r2SCAN predicts that the 155Gd Mössbauer spectrum of GdPd3 (Pm-3m) has a δ(Gd) relative to the SmPd3 source of 0.07 mm/s and an eQV_zz(Gd) of 0.00 mm/s.

r2SCAN predicts that the 155Gd Mössbauer spectrum of GdCu4Ag (F-43m) has a δ(Gd) relative to the SmPd3 source of 0.25 mm/s and an eQV_zz(Gd) of -0.08 mm/s.

r2SCAN predicts that the 155Gd Mössbauer spectrum of Gd2ReO5 (P4/n) has a δ(Gd) relative to the SmPd3 source of 0.57 mm/s, an eQV_zz(Gd) of 8.48 mm/s, a principal EFG component Vzz at the Gd site of 19.3 ×10²¹ V/m² and an EFG asymmetry parameter η at the Gd site of 0.63.